Calculated properties

| crystal | symmetry | case | theory | mean isomer shift against Ru metal [mm/s] |
|---|---|---|---|---|
| Ru5AuAl6 | Immm | 99Ru Mössbauer spectrum | r²SCAN | -0.46 |
| Zr4FeRu3 | P4/mmm | Mössbauer hyperfine parameters of 99Ru | r²SCAN | -0.03 |